| Formula | Space group | Method | Result |
|---|---|---|---|
| Ti2ZnRh5 | I4/mmm | DFT-PBEsol | unit cell volume 219.1 Å³; number of formula units Z 2 |
| AgPbSeF | P4/nmm | DFT-PBEsol | unit cell volume 156.4 Å³; number of formula units Z 2 |
| Nb2NiAl3 | R-3m | TM | conventional cell volume (hexagonal axes, 18 atoms) 263.8 Å³ |
| K3Co2F7 | I4/mmm | DFT-r2SCAN | unit-cell volume 347.5 Å³; number of formula units Z 2 |
| BaPaN2 | P63/mmc | r2SCAN+rVV10 | unit cell volume (Z = 2) 145.3 Å³ |
| AgInC4N4 | P-43m | DFT-r2SCAN | unit cell volume 262.4 Å³; number of formula units Z 1 |
| SrCaPt2Ga | C2 | DFT-PBEsol | volume of the conventional unit cell (10 atoms) 218.9 Å³ |
| CsCl-type ScPt | - | PW91 | unit-cell volume 36.10 Å³; number of atoms in the cell 2 |
| LaMg4Ir | P-62m | DFT-r2SCAN | unit cell volume 413.1 Å³; number of formula units Z 3; volume per atom 22.95 Å³ |
| In5GaAlP7 | R3m | DFT-r2SCAN | volume of the conventional unit cell (hexagonal axes) 1014 Å³; number of formula units Z 3; volume per atom 24.14 Å³ |
| Sc2ZrZn | P4/mmm | DFT-r2SCAN | volume of the unit cell (4 atoms) 84.79 Å³ |
| 2H-SiC | P63mc | DFT-r2SCAN | cell volume V 41.29 Å³; number of atoms in the cell 4; volume per atom 10.32 Å³ |
| HfZrSnO6 | P3m1 | DFT-PBEsol | cell volume V 97.26 Å³; number of atoms in the cell 9 |
| MgAt2 | I-42d | HISS | volume of the unit cell 557.3 Å³; number of atoms in the cell 12 |
| LiF | Fm-3m | rev-vdW-DF2 | cell volume V (8 atoms) 65.60 Å³ |
| Mn2CoNiP2 | P21/m | SevenNet-0 (machine-learned potential) | cell volume V (12 atoms) 135.7 Å³; volume per atom 11.31 Å³ |